Simulation summary

Crystal  Symmetry  Method  Remark  Energy of formation [eV per atom]
tetragonal ZrFePd6  P4/mmm, No. 123  r²SCAN  -  -0.50
La2IrPt3Si4  P-4m2  r²SCAN  -  -1.17
rhombohedral CsCd2BO3BrCl  R3, No. 146  rSCAN  doubtful: it includes the strain energy of another functional's geometry  -1.85
Sr2CuO2Cl2  I4/mmm  B3LYP  -  -2.31